Simulation summary

SiGe (P2_1, monoclinic)
functional: HSE06
computed energy band gap: 1.44 eV
experiment: Si0.5Ge0.5 (alloy, amorphous): optical gap 1.45 eV (film, hydrogenated a-Si,Ge:H, about 50 at.% Ge, glow discharge, Tauc plot)

Sn4Ag2Pd (C2/m, monoclinic)
functional: rev-vdW-DF2
computed energy band gap: 0.00 eV

Ba3NbAs3O (Pnma)
functional: r2SCAN+rVV10
electric field gradient (EFG) V_zz at niobium nuclei: -4.33 ×10²¹ V/m²
η of the EFG at Nb: 0.44
Nb quadrupolar coupling magnitude: 33.5 MHz
highest zero-field quadrupole resonance frequency of the Nb nuclei: 5.50 MHz
electric field gradient (EFG) V_zz at oxygen nuclei: -0.34 ×10²¹ V/m²
η of the EFG at O: 0.36

AgAc2TlS4 (Cmcm, orthorhombic)
functional: r2SCAN+rVV10
⟨V_Bader⟩(Tl): 32.5 Å3
⟨V_Bader⟩(Ag): 20.8 Å3
⟨V_Bader⟩(Ac): 24.5 Å3
⟨V_Bader⟩(S): 31.8 Å3